1. SrGd3YSi3O13 (space group P63): r2SCAN+U ΔSCF, scaled to measurement lowest Ce³⁺ 4f–5d absorption energy 3.86 eV, Ce³⁺ 5d → 4f emission band position 3.38 eV